rhombohedral Bi₂Te₃(0001) covered by fcc Pd(111) was studied in r²SCAN+rVV10, where its shortest distance across equals 2.56 Å.
Within r²SCAN+rVV10, Rb₃BAs₂ (C2/c) is found to have an electron effective mass of 0.53 m_e.
Within optB88-vdW, MoPt (Pmma) is found to have a formation energy of -0.34 eV/atom.
CoNiPt₆ (P4/mmm) was studied in r²SCAN, where its states at the Fermi level equals 1.16 per eV per atom.